With r2SCAN with HSE06 band edges, we obtain for a tantalum-on-silver antisite in silver tantalate in R3̄c (remark: further charges may be stable) a (+/0) defect level above the top of the valence band of 3.37 eV and a (+/0) defect level below the bottom of the conduction band of 0.00 eV.